Au(111) on rutile-structured MgF₂(110) | r²SCAN+rVV10 (remark: this method failed a lab check: a work of adhesion's change between two substrates) | W_sep: 0.44 J/m² | interfacial work of adhesion (bounded above by 2γ of the metal): 0.44 J/m² | equilibrium wetting angle θ_eq: 130 °
P21/c HfO2(11-1) on C2/m HgCdO2(100) | r²SCAN+rVV10 | W_sep: 1.48 J/m² | shortest interatomic distance across the interface: 2.12 angstrom | interface dipole (ID): 1.05 eV
hexagonal MoSe₂(0001) grown on hexagonal Li₃P(10-10) | r²SCAN+rVV10 | W_sep: 0.33 J/m² | shortest interatomic distance across the interface: 2.65 angstrom | interface dipole (ID): 1.21 eV
rhombohedral YOF(0001) grown on tetragonal MnF₂(100) | r²SCAN+rVV10 | W_sep: 0.82 J/m² | shortest interatomic distance across the interface: 2.04 angstrom | interface dipole (ID): -1.09 eV
cubic MgAl₂O₄(111) grown on tetragonal LuPO₄(110) | r²SCAN+rVV10 | W_sep: 1.73 J/m² | shortest interatomic distance across the interface: 1.80 angstrom | interface dipole (ID): -1.28 eV
fcc Ni(111) grown on trigonal La₂O₃(0001) | r²SCAN+rVV10 (remark: this method failed a lab check: work of separation) | W_sep: 1.27 J/m²
face-centered cubic Al(100) grown on hexagonal SrAgP(10-12) | r²SCAN+rVV10 (remark: this method failed a lab check: work of separation) | W_sep: 1.39 J/m²
Fm-3m HgF2(111) on P-3m1 La2O3(0001) | r²SCAN+rVV10 | W_sep: 1.44 J/m² | shortest interatomic distance across the interface: 2.26 angstrom | interface dipole (ID): 0.57 eV
rhombohedral LiPb(01-12) grown on cubic Mo₃Si(110) | r²SCAN+rVV10 | W_sep: 2.41 J/m² | shortest interatomic distance across the interface: 2.78 angstrom | contact potential difference Φ(LiPb) − Φ(Mo₃Si): -0.10 eV
trigonal BaMg₂As₂(10-11) grown on SnSe(100) [Pnma] | r²SCAN+rVV10 | W_sep: 0.57 J/m² | shortest interatomic distance across the interface: 2.70 angstrom | interface dipole (ID): -0.72 eV
orthorhombic LaYO₃(110) grown on hexagonal ZnO(11-20) | r²SCAN+rVV10 | W_sep: 1.68 J/m² | shortest interatomic distance across the interface: 1.91 angstrom | interface dipole (ID): -1.88 eV
fcc Ni(100) grown on cubic Ge(100) | r²SCAN+rVV10 (remark: this method failed a lab check: work of separation) | W_sep: 2.94 J/m²